Simulation summary

crystal & symmetry & method & remark & magnetic moment [μB per formula unit] \\
\hline
dysprosium ruthenium beryllium boride (DyRuBeB) & P2$_{1}$2$_{1}$2$_{1}$ & r2SCAN meta-GGA & 4f moments left out & 0.00 \\
Ca2La2MgC9 & Pn-3m & r2SCAN meta-GGA & - & 0.00 \\
vanadium rhodium telluride (VRhTe) & F-43m & HSE06 hybrid DFT & another spin order may be lower & 2.00 \\
potassium thallium oxide (KTlO$_{2}$) & R-3m & r2SCAN+rVV10 & - & 0.00 \\
CrBe$_{3}$ intermetallic & Pm-3m & r2SCAN meta-GGA & - & 0.00 \\
manganese iron cobalt germanide (MnFe$_{5}$CoGe) & Pm & HISS & another spin order may be lower & 19.97 \\
manganese antimonide (MnSb$_{2}$) & I4/mcm & MS-B86bl & other calculations of this phase find no net moment & 3.18 \\
ReCr2O6 & P42/mnm & HSE06 hybrid DFT & - & 7.00 \\